| Crystal | Space group | Case | Functional | Remark | Result |
|---|---|---|---|---|---|
| GaRu₄Hf₃ | Pmmm | - | r²SCAN | - | colour CIELAB (L*) 74; colour CIELAB (a*) 1; colour CIELAB (b*) -1; colour CIELAB (C*) 1 |
| Sn₄Rh₆La | P6̄m2 | - | r²SCAN | - | elastic constant (C11) 220 GPa; elastic constant (C12) 129 GPa; elastic constant (C13) 126 GPa; elastic constant (C33) 214 GPa; elastic constant (C44) 67.2 GPa |
| ZnSb2 | Immm | - | HSE | - | density of states within about 0.2 eV of the Fermi level 0.441 states/eV per atom |
| NbRhAl | P63/mmc | - | r²SCAN | - | interband ε2 (0.5 eV) 31; interband ε2 (0.75 eV) 30; interband ε2 (1 eV) 44; interband ε2 (1.25 eV) 52; interband ε2 (1.5 eV) 46; interband ε2 (2 eV) 31 |
| CuAgLiCl₄ | Imma | - | r2SCAN+U | - | field gradient Vzz (Li) -0.049 ×10²¹ V/m²; field gradient's asymmetry (Li) 0.00; quadrupole coupling size (Li) 0.047 MHz; highest NQR line (Li) 0.024 MHz; field gradient Vzz (Ag) -2.29 ×10²¹ V/m²; field gradient's asymmetry (Ag) 0.28 |
| AmS2O9 | P-1 | - | r²SCAN | - | mean Bader charge (Am) 2.72 e; mean Bader charge (S) 4.02 e; mean Bader charge (O) -1.19 e |
| Al₂MoTi₃ | P3̄m1 | uniaxial strain ∥ [0001]: +0.75% | GGA-PBEsol | doubtful: the average over energy may be far from the value at the Fermi level itself, and can even change the other way | density of states within about 0.2 eV of the Fermi level 0.455 states/eV per atom |
| monoclinic FeGe | - | T/K = 600 | r²SCAN | - | frequency below which heat is carried in 100 nm grains (50%) 88 cm-1; frequency below which heat is carried in 100 nm grains (90%) 215 cm-1 |